| formula | symmetry | method | result |
|---|---|---|---|
| TbN | Fm-3m | HSEsol | conventional cell volume 116.6 Å³; number of formula units Z 4 |
| ScTiBeSi2 | P4/mbm | DFT-r2SCAN | conventional cell volume 299.2 Å³; number of formula units Z 4 |
| K3AuCl2 | I4/mmm | r²SCAN+rVV10 | conventional cell volume (12 atoms) 384.6 Å³ |
| TaVGe | Fmmm | PET-MAD-S 1.6 (machine-learned potential) | conventional cell volume (Z = 8) 367.9 Å³ |
| rhombohedral Cu9S5 | R-3m, No. 166 | r²SCAN+rVV10 | conventional cell volume (hexagonal axes) 609.0 Å³; number of atoms in the cell 42 |
| trigonal SrTh2H6 | P-3m1, No. 164 | DFT-r2SCAN | conventional cell volume 129.2 Å³; number of formula units Z 1 |
| As2SSeI2 | Pmn21 | PET-MAD-S 1.6+D3(BJ) (machine-learned potential) | conventional cell volume 339.4 Å³; number of atoms in the cell 12 |
| orthorhombic CsPbBr3 | Pnma | PET-OMAD-S+D3(BJ) (machine-learned potential) | conventional cell volume (20 atoms) 685.3 Å³ |
| monoclinic PdSeO4 (palladium selenate) | C2/c, No. 15 | DFT-PBEsol | conventional cell volume (24 atoms) 379.4 Å³ |
| monoclinic ordered In0.875Al0.125P0.875As0.125 | Pm, No. 6 | DFT-r2SCAN | conventional cell volume (16 atoms) 405.3 Å³ |
| magnesite (magnesium carbonate) | R-3c, No. 167 | DFT-PBEsol | conventional cell volume (hexagonal axes) 279.4 Å³; number of formula units Z 6 |
| cubic KLaTi2O6 | Fm-3m, No. 225 | DFT (LDA) | conventional cell volume (40 atoms) 457.0 Å³ |